GaPdPt₂ (Fmmm, No. 69) was studied in DFT-r2SCAN, where its EPC constant λ equals 0.363 and its electronic mean free path at T = 300 K equals 5.981 nm.
AlLuO₃ (Pmc2₁, No. 26) was studied in HISS+SOC, where its calculated lowest direct band-gap energy E_dir equals 6.863 eV.